Q: What does DFT (r2SCAN) give for BaYAgF6 (P-31c)?
A: The bulk over shear modulus is 4.35, the longitudinal sound speed is 3.80 km/s, the transverse sound speed is 1.59 km/s, the mean sound speed is 1.80 km/s, the Debye temperature is 200 K and the minimum lattice thermal conductivity is 0.54 W/(m K).

Q: What does HSEsol give for a film, in (110) orientation, of Ti₃WRu₂ (~9 Å thick, outermost Ru replaced by Ir)?
A: The computed band gap is 0.00 eV.

Q: What does hybrid DFT (HSE06) give for Ge₂ClF₄ (P1, No. 1)?
A: The computed least direct gap is 5.15 eV and the computed band gap with spin-orbit coupling is 5.04 eV.

Task: estimate the DFT (r2SCAN) result for Bi₂O(SO₄)₂ (P1̄, No. 2).
Answer: gap slope with pressure 46.6 meV/GPa, computed gap slope with log volume -1.95 eV, computed least direct gap slope with log volume -1.40 eV and hydrostatic bulk modulus 41.9 GPa

Q: What does DFT (r2SCAN) give for CaCO3 (P-1)?
A: The bulk modulus is 64 GPa.
In the lab, CaCO3 (calcite, R-3c) shows a bulk modulus of 76.8 GPa.

Task: estimate the AM05 result for KAgO2 (Pmmm) (-3% biaxial strain in the (001) plane).
Answer: volume 15.6 Å³ per atom

Task: estimate the PET-OMat-S (machine-learned potential) result for CuGa₄AlTe₈ (P4̄2m, No. 111).
Answer: lowest optical phonon at the zone centre (negative if imaginary) 42.44 cm⁻¹

Q: What does hybrid DFT (HSE06) give for P₂Te₃ (P2₁/c, No. 14)?
A: The computed least direct gap is 1.65 eV and the computed band gap with spin-orbit coupling is 1.46 eV.

Q: What does DFT (r2SCAN) give for Mn₈Ga (I4/mmm, No. 139)?
A: The lattice constant a is 7.441 Å, the lattice constant c is 3.530 Å, the density is 8.651 g/cm³ and the mean distance to the nearest neighbour is 2.355 Å.

Task: estimate the DFT (r2SCAN) result for Mg2NbN3 (Cmc21).
Answer: hole mass (along c) 0.92 m_e, hole mass (along b) 3.7 m_e and hole mass (along a) 4.9 m_e

Task: estimate the CAM-B3LYP result for Na₂Li₂SnO₄ (C2/m, No. 12) (uniaxial strain ∥ [100]: +3%, transverse dimensions constant).
Answer: computed smallest direct gap 6.735 eV

Q: What does DFT (r2SCAN) give for NiPd₃Zn₂ (Cmmm, No. 65)?
A: The formation energy is -0.39 eV per atom.

Task: estimate the DFT (r2SCAN) result for Ag₁₈CoN₆Se₅O₁₈(101̄) surface (P3, No. 143).
Answer: surface energy 0.49 J/m²

Task: estimate the DFT (r2SCAN) result for LaYIr2Al (Imm2).
Answer: wavelength (dip in reflectance) 510 nm and reflectance (dip in reflectance) 41 %

Q: What does DFT (r2SCAN) give for Zr8Mn (I4/mmm)?
A: The interband ε2 (0.5 eV) is 101, the interband ε2 (0.75 eV) is 55, the interband ε2 (1 eV) is 46, the interband ε2 (1.25 eV) is 35, the interband ε2 (1.5 eV) is 27 and the interband ε2 (2 eV) is 19.

Q: What does r2SCAN+rVV10 give for a rhombohedral YOF(0001)/cubic PbSe(111) stack?
A: The work of separation is 0.193 J/m², the shortest distance across is 2.86 Å and the interface dipole is -0.103 eV.

Task: estimate the r2SCAN+rVV10 result for Ni₂MnSe₃ (P2₁/m, No. 11).
Answer: largest spin moment within a sphere 3.67 μB

Q: What does DFT (r2SCAN) give for HfPdGa (P-62c)?
A: The rms displacement at 298 K (Hf, c) is 0.071 Å, the rms displacement at 298 K (Hf, perpendicular to c) is 0.075 Å, the rms displacement at 298 K (Pd, c) is 0.099 Å, the rms displacement at 298 K (Pd, perpendicular to c) is 0.071 Å, the rms displacement at 298 K (Ga, c) is 0.095 Å and the rms displacement at 298 K (Ga, perpendicular to c) is 0.086 Å.

Q: What does DFT (r2SCAN) give for La₂Al₃Ge₂ (C2/m, No. 12)?
A: The bulk modulus is 72 GPa.

Task: estimate the r2SCAN+rVV10 result for C₁₂H₁₂EuNaO₁₂ (C222₁, No. 20).
Answer: electrons per atom (filled shells, Eu 5d) 1.2, band centre from the valence band top (filled shells, Eu 5d) -4.07 eV, electrons per atom (filled shells, Eu 4f) 6.2, band centre from the valence band top (filled shells, Eu 4f) -1.12 eV, electrons per atom (filled shells, H 1s) 0.5 and band centre from the valence band top (filled shells, H 1s) -5.83 eV

Task: estimate the r2SCAN+rVV10 result for CsNaS (P4/nmm, No. 129).
Answer: rms displacement along one axis at 298 K (Cs) 0.149 Å, rms displacement along one axis at 298 K (Na) 0.135 Å and rms displacement along one axis at 298 K (S) 0.124 Å

Task: estimate the DFT (r2SCAN) result for BaB2O4 (R-3c).
Answer: rms displacement along one axis at 298 K (Ba) 0.111 Å, rms displacement along one axis at 298 K (B) 0.113 Å and rms displacement along one axis at 298 K (O) 0.131 Å

Q: What does hybrid DFT (HSE06) give for BaGa₂Se₄ (Cccm, No. 66) ((010) plane strained biaxially by +1.5%)?
A: The computed band gap is 2.83 eV.

Task: estimate the DFT (r2SCAN) result for CaRh6Sb3As (P-6m2).
Answer: electrons per atom (filled shells, Rh 4d) 8.4, band centre from the Fermi level (filled shells, Rh 4d) -2.72 eV, electrons per atom (filled shells, Sb 5s) 1.5, band centre from the Fermi level (filled shells, Sb 5s) -10.57 eV, electrons per atom (filled shells, Sb 5p) 3.4 and band centre from the Fermi level (filled shells, Sb 5p) -4.36 eV

Task: estimate the DFT (r2SCAN) result for Eu₂SiO₄ (europium orthosilicate) (P2₁/c, No. 14).
Answer: bulk modulus 96 GPa

Q: What does r2SCAN+rVV10 give for an α-W(110)/pyrochlore Gd₂Sn₂O₇(110) stack (remark: this method failed a lab check: work of separation)?
A: The work of separation is 1.51 J/m².

Q: What does hybrid DFT (HSE06) give for Pd₃Cu (Pmm2, No. 25)?
A: The volume is 14.4 Å³ per atom.

Q: What does r2SCAN with spin–orbit coupling give for BiAlS3 (P21/c)?
A: The undoped conductivity over relaxation time (900 K) is 6.9e-05 ×10¹⁸ per Ω m s.

Task: estimate the DFT-PBEsol result for Ca2MgPAs (Cmc21).
Answer: formation energy -1.08 eV per atom

Q: What does r2SCAN+rVV10 give for a tetragonal NbP(001)/tetragonal MoSi₂(001) stack?
A: The shortest distance across is 2.56 Å.

Task: estimate the r2SCAN+rVV10 result for AlTiNS₂ (Pm, No. 6).
Answer: volume 15.0 Å³ per atom

Task: estimate the r2SCAN+rVV10 result for LiAgBr₂ (P4̄m2, No. 115).
Answer: field gradient Vzz (Br) -6.24 ×10²¹ V/m², field gradient's asymmetry (Br) 0.56, quadrupole coupling size (Br) 46.6 MHz and highest NQR line (Br) 24.5 MHz